Calculations on interstitial Pt in amorphous HfO2 (mean over sites) with r²SCAN (remark: the same calculation in HSE06 failed its lab check; a learned potential made the glass) yield a (2+/0) charge transition level above the VBM of 1.75 eV.

Calculations on TmPtAl (space group Pnma) with r²SCAN yield an imaginary dielectric function ε_2 (interband only) at 0.5 eV of 38, an imaginary dielectric function ε_2 (interband only) at 0.75 eV of 43, an imaginary dielectric function ε_2 (interband only) at 1 eV of 42, an imaginary dielectric function ε_2 (interband only) at 1.25 eV of 35, an imaginary dielectric function ε_2 (interband only) at 1.5 eV of 23 and an imaginary dielectric function ε_2 (interband only) at 2 eV of 15.

With r2SCAN+rVV10, we obtain for thallium cadmium triiodide (space group Pnma) an atomic volume of 36 Å³ per atom.

Calculations on C15H12N4O (space group P-1) with r2SCAN+rVV10 yield an E_form of 0.0 eV atom⁻¹.

Calculations on LaIrZn (space group Pnma) with r²SCAN yield an elastic stiffness C44 of 37.9 GPa, an elastic stiffness C55 of 27.5 GPa and an elastic stiffness C66 of 26.6 GPa.

Calculations on Rh4Si5 (space group P21/m) with r²SCAN yield a bulk modulus B of 197 GPa.

Calculations on C32H34N2O2S2 (space group P-1) with r2SCAN+rVV10 shifted to the HSE06 gap yield a long-wavelength index of refraction of 2.06, a high-frequency relative permittivity of 4.25, an index of refraction at 589 nm of 1.78, a Δn (long-wavelength limit) of 0.948, a birefringence (λ = 589 nm) of 0.794 and an optical absorption edge at 1 μm⁻¹ (direct transitions only) of 1.51 eV.

Calculations on YCuTe2 (space group P3m1) (carriers: holes, per-atom: 0.1) with r²SCAN yield a r2SCAN superconducting transition temperature at a doping of 0.1 holes per atom of 0.0 K, a superconducting critical temperature T_c at a hole doping of 0.1 per atom (anisotropic theory, r2SCAN) of 0.0 K, a r2SCAN electron-phonon coupling constant λ at a doping of 0.1 holes per atom of 0.17 and an ω_log (r2SCAN, 0.1 holes/atom) of 9.8 meV.

Calculations on Zr4N2O5 (space group I4cm) (biaxially strained by +2% in the (110) plane, cell otherwise fixed) with r²SCAN yield a min. optical phonon freq. at Γ (imag. as negative) of 83.34 cm^-1, an orientationally averaged electronic relative permittivity ε_r,∞ of 5.992 and a directionally averaged long-wavelength refractive index of 2.448.

Calculations on C14H10As4 (space group P-1) with HSE06+D3(BJ) yield a calculated band-gap energy of 1.6 eV.

With r²SCAN, we obtain for RbKCdF4 (space group I4mm) an electron band mass of 0.54 m0.

Calculations on KNpGeBr6 (space group P-31c) with r2SCAN+rVV10 yield an energy separation to the next valence band of the same spin of 0.00 eV and an absolute VBM↑–VBM↓ separation of 1.34 eV.

With r²SCAN, we obtain for LaZn3Ga3 (space group P21/m) a La 5d partial density of states at the Fermi level per eV per La atom of 0.45, a La 4f partial density of states at the Fermi level per eV per La atom of 0.11, a Zn 3d partial density of states at the Fermi level per eV per Zn atom of 0.010, a Ga 4s partial density of states at the Fermi level per eV per Ga atom of 0.040 and a Ga 4p partial density of states at the Fermi level per eV per Ga atom of 0.29.

Calculations on Sc4Co7Ge6 (space group Im-3m) with r²SCAN yield a DOS at E_F of 0.30 per eV per atom.

With r2SCAN+rVV10 shifted to the HSE06 gap, we obtain for Cs3CePm3S8 (space group R-3m) a long-wavelength index of refraction of 2.15, a high-frequency relative permittivity of 4.61, an index of refraction at 589 nm of 2.28, a Δn (long-wavelength limit) of 0.145, a birefringence (λ = 589 nm) of 0.217 and an optical absorption edge at 1 μm⁻¹ (direct transitions only) of 2.65 eV.

Calculations on Lu3BiO3 (space group C2/m) with r²SCAN (remark: may be too low, without LO-TO splitting) yield a frequency of the highest phonon mode of 566 cm^-1.

Calculations on cubic SrTiO3 (space group Pm-3m) with HSE yield a calculated band-gap energy of 3.3 eV. In experiments on SrTiO3 (Pm-3m), the band gap is 3.2 eV (298 K).

Calculations on PtPdNi2Si2 (space group P4mm) with LAK yield a DOS near E_F (about ±0.2 eV) of 0.164 states/eV per atom.

Calculations on Rb2K3InPb8 (space group R-3m) with r²SCAN yield a calculated band-gap energy of 0.2 eV.

Calculations on In5Sb3Te3 (space group Pmm2) with LDA (remark: without LO-TO splitting) yield a highest phonon wavenumber at q = 0 (without LO–TO splitting) of 190 cm^-1.

Calculations on the (101) Hf4SiP surface (space group P4/mcc) (film thickness 4.0 Å) with BLYP yield an electron work function of 2.9 eV.

With r²SCAN, we obtain for TaSnSb (space group Fddd) a DOS at the Fermi level (SOC included) of 0.41 per eV per atom.

With mBEEF, we obtain for dicobalt arsenide (space group P-62m) a DOS near E_F (about ±0.4 eV) of 0.685 states/eV per atom, a spin polarization near the Fermi level of -40.12 % and a largest on-site spin moment of 1.259 Bohr magnetons.

Calculations on SrCa2CdO4 (space group Cmmm) with HSEsol yield an atomic volume of 14 Å³ per atom.

With MS2, we obtain for alunite (KAl3(SO4)2(OH)6) a bulk modulus B of 61 GPa.

Calculations on Mg2CdO3 (space group Cc) with r²SCAN yield an atomic volume of 13 Å³ per atom.

With r2SCAN+rVV10, we obtain for Fm-3m Co2FeAl(100) on I4/mmm In(101) a work of separation per unit area of 2.79 J m-2, a smallest cross-interface atomic separation of 2.58 Å and a work function difference (Co2FeAl minus In) of 0.20 eV.

With r2SCAN+rVV10, we obtain for RbPbPS4 (space group Pnma) a splitting of the top two valence bands of 0.00 eV.

Calculations on Sr2Pd4AlSn3 (space group P-4m2) with r²SCAN yield a modulus of elasticity in shear of 21.5 GPa, an E-modulus of 59.3 GPa, a Poisson ratio (ν) of 0.38, a D_calc of 7.27 g/cm³, a bulk modulus B of 82.2 GPa and an A_U of 0.46.

With r²SCAN, we obtain for Ag12Al5Zn (space group P-62m) an E_form of -0.1 eV atom⁻¹.

Calculations on Pa2BeB10 (space group Pbam) with r²SCAN yield a ρλ along the worst axis of 15.5 ×10⁻¹⁶ Ω m².

With r²SCAN, we obtain for MgPdAg2 (space group P4/mmm) a spectral extent of optical hyperbolicity of 0.00 eV and an absorptive part ε_2 of the interband dielectric function averaged from 800 to 2500 nm of 32.